Calculated properties

Calculations on Ho3Pt4 (R-3) with r²SCAN yield an interband contribution to ε<sub>2</sub> at 3 eV of 13 and an interband contribution to ε<sub>2</sub> at 5 eV of 7.4.
Calculations on Ca4Au3In (Pmm2) with r²SCAN yield an interband contribution to ε<sub>2</sub> at 0.5 eV of 75, an interband contribution to ε<sub>2</sub> at 0.75 eV of 49, an interband contribution to ε<sub>2</sub> at 1 eV of 27, an interband contribution to ε<sub>2</sub> at 1.25 eV of 20, an interband contribution to ε<sub>2</sub> at 1.5 eV of 14 and an interband contribution to ε<sub>2</sub> at 2 eV of 6.8.
With r²SCAN, we obtain for Zr<sub>3</sub>Co<sub>2</sub>Si<sub>7</sub> (P2/m, monoclinic) an interband contribution to ε<sub>2</sub> at 3 eV of 17 and an interband contribution to ε<sub>2</sub> at 5 eV of 13.
With r²SCAN, we obtain for La3Y4Ag (P4/mmm) an interband contribution to ε<sub>2</sub> at 3 eV of 11 and an interband contribution to ε<sub>2</sub> at 5 eV of 3.8.
Calculations on Sr<sub>2</sub>Ni<sub>3</sub>PtGe<sub>4</sub> (P-4m2, tetragonal) with r²SCAN yield an interband contribution to ε<sub>2</sub> at 0.5 eV of 68, an interband contribution to ε<sub>2</sub> at 0.75 eV of 57, an interband contribution to ε<sub>2</sub> at 1 eV of 36, an interband contribution to ε<sub>2</sub> at 1.25 eV of 25, an interband contribution to ε<sub>2</sub> at 1.5 eV of 15 and an interband contribution to ε<sub>2</sub> at 2 eV of 9.8.
Calculations on Mg<sub>4</sub>ScS<sub>5</sub> (I4/mmm, tetragonal) with r²SCAN yield an interband contribution to ε<sub>2</sub> at 0.5 eV of 0.06, an interband contribution to ε<sub>2</sub> at 0.75 eV of 1.3, an interband contribution to ε<sub>2</sub> at 1 eV of 0.69, an interband contribution to ε<sub>2</sub> at 1.25 eV of 1.8, an interband contribution to ε<sub>2</sub> at 1.5 eV of 1.0 and an interband contribution to ε<sub>2</sub> at 2 eV of 0.90.
With r²SCAN, we obtain for Ta<sub>2</sub>AuZn (Cmm2, orthorhombic) an interband contribution to ε<sub>2</sub> at 0.5 eV of 58, an interband contribution to ε<sub>2</sub> at 0.75 eV of 49, an interband contribution to ε<sub>2</sub> at 1 eV of 42, an interband contribution to ε<sub>2</sub> at 1.25 eV of 40, an interband contribution to ε<sub>2</sub> at 1.5 eV of 29 and an interband contribution to ε<sub>2</sub> at 2 eV of 20.
With r²SCAN, we obtain for Y<sub>3</sub>Ni<sub>7</sub>B<sub>2</sub> (P6<sub>3</sub>/mmc, hexagonal) an interband contribution to ε<sub>2</sub> at 0.5 eV of 60, an interband contribution to ε<sub>2</sub> at 0.75 eV of 58, an interband contribution to ε<sub>2</sub> at 1 eV of 45, an interband contribution to ε<sub>2</sub> at 1.25 eV of 37, an interband contribution to ε<sub>2</sub> at 1.5 eV of 30 and an interband contribution to ε<sub>2</sub> at 2 eV of 20.
Calculations on AgSb<sub>5</sub> (Cmmm, orthorhombic) with r2SCAN+rVV10 yield an interband contribution to ε<sub>2</sub> at 3 eV of 6.1 and an interband contribution to ε<sub>2</sub> at 5 eV of 2.8.
Calculations on La<sub>5</sub>PSe<sub>4</sub> (I4/mmm, tetragonal) with r2SCAN+rVV10 yield an interband contribution to ε<sub>2</sub> at 0.5 eV of 18, an interband contribution to ε<sub>2</sub> at 0.75 eV of 4.6, an interband contribution to ε<sub>2</sub> at 1 eV of 2.2, an interband contribution to ε<sub>2</sub> at 1.25 eV of 1.5, an interband contribution to ε<sub>2</sub> at 1.5 eV of 1.4 and an interband contribution to ε<sub>2</sub> at 2 eV of 2.4.
With r²SCAN, we obtain for Sc<sub>4</sub>Pt<sub>5</sub>Zn (P4/mmm, tetragonal) an interband contribution to ε<sub>2</sub> at 3 eV of 5.6 and an interband contribution to ε<sub>2</sub> at 5 eV of 16.
With r²SCAN, we obtain for Ca<sub>2</sub>Pd<sub>3</sub>CuGe<sub>4</sub> (P-4m2, tetragonal) an interband contribution to ε<sub>2</sub> at 0.5 eV of 73, an interband contribution to ε<sub>2</sub> at 0.75 eV of 46, an interband contribution to ε<sub>2</sub> at 1 eV of 29, an interband contribution to ε<sub>2</sub> at 1.25 eV of 23, an interband contribution to ε<sub>2</sub> at 1.5 eV of 19 and an interband contribution to ε<sub>2</sub> at 2 eV of 8.8.
Calculations on LaGa<sub>2</sub>Al<sub>6</sub> (P4/mmm, tetragonal) with r²SCAN yield an interband contribution to ε<sub>2</sub> at 0.5 eV of 79, an interband contribution to ε<sub>2</sub> at 0.75 eV of 75, an interband contribution to ε<sub>2</sub> at 1 eV of 62, an interband contribution to ε<sub>2</sub> at 1.25 eV of 54, an interband contribution to ε<sub>2</sub> at 1.5 eV of 56 and an interband contribution to ε<sub>2</sub> at 2 eV of 39.
Calculations on Y2MgP (R-3m) with r2SCAN+rVV10 yield an interband contribution to ε<sub>2</sub> at 3 eV of 10 and an interband contribution to ε<sub>2</sub> at 5 eV of 5.6.
With r²SCAN, we obtain for Ag<sub>2</sub>Au<sub>4</sub>In (I4/mmm, tetragonal) an interband contribution to ε<sub>2</sub> at 3 eV of 5.9 and an interband contribution to ε<sub>2</sub> at 5 eV of 4.5.
With r²SCAN, we obtain for Ta<sub>2</sub>Ga<sub>2</sub>Al (C2/c, monoclinic) an interband contribution to ε<sub>2</sub> at 3 eV of 15 and an interband contribution to ε<sub>2</sub> at 5 eV of 14.
Calculations on SnTe<sub>2</sub> (P-3m1, trigonal) with r2SCAN+rVV10 yield an interband contribution to ε<sub>2</sub> at 3 eV of 9.3 and an interband contribution to ε<sub>2</sub> at 5 eV of 9.5.
Calculations on Ca<sub>3</sub>Pd (Pnma, orthorhombic) with r²SCAN yield an interband contribution to ε<sub>2</sub> at 3 eV of 3.2 and an interband contribution to ε<sub>2</sub> at 5 eV of 2.6.
Calculations on SmNiIn (P-62m, hexagonal) with r²SCAN yield an interband contribution to ε<sub>2</sub> at 3 eV of 13 and an interband contribution to ε<sub>2</sub> at 5 eV of 6.2.
With r²SCAN, we obtain for PtCu<sub>2</sub>Au (P4/mmm, tetragonal) an interband contribution to ε<sub>2</sub> at 0.5 eV of 37, an interband contribution to ε<sub>2</sub> at 0.75 eV of 21, an interband contribution to ε<sub>2</sub> at 1 eV of 22, an interband contribution to ε<sub>2</sub> at 1.25 eV of 23, an interband contribution to ε<sub>2</sub> at 1.5 eV of 27 and an interband contribution to ε<sub>2</sub> at 2 eV of 18.
With r²SCAN, we obtain for Sr4Au9Al13 (P-6m2) an interband contribution to ε<sub>2</sub> at 0.5 eV of 134, an interband contribution to ε<sub>2</sub> at 0.75 eV of 71, an interband contribution to ε<sub>2</sub> at 1 eV of 40, an interband contribution to ε<sub>2</sub> at 1.25 eV of 29, an interband contribution to ε<sub>2</sub> at 1.5 eV of 19 and an interband contribution to ε<sub>2</sub> at 2 eV of 12.
With r²SCAN, we obtain for ScZr<sub>2</sub>NiAg<sub>2</sub>Al<sub>3</sub> (Amm2, orthorhombic) an interband contribution to ε<sub>2</sub> at 3 eV of 13 and an interband contribution to ε<sub>2</sub> at 5 eV of 9.4.
Calculations on NbPdSi (Pnma, orthorhombic) with r²SCAN yield an interband contribution to ε<sub>2</sub> at 0.5 eV of 52, an interband contribution to ε<sub>2</sub> at 0.75 eV of 28, an interband contribution to ε<sub>2</sub> at 1 eV of 23, an interband contribution to ε<sub>2</sub> at 1.25 eV of 26, an interband contribution to ε<sub>2</sub> at 1.5 eV of 30 and an interband contribution to ε<sub>2</sub> at 2 eV of 23.
Calculations on Cu2Al (I4/mmm) with r²SCAN yield an interband contribution to ε<sub>2</sub> at 3 eV of 16 and an interband contribution to ε<sub>2</sub> at 5 eV of 5.8.